| crystal | symmetry | case | functional | ΔE_f(q = 0) with the Fermi energy at the VBM [eV] |
|---|---|---|---|---|
| hexagonal GaInO₃ | P6₃/mmc, #194 | antisite In on the Ga sublattice, in the growth regime where the defect forms most readily | r2SCAN with HSE06 band edges | 0.52 |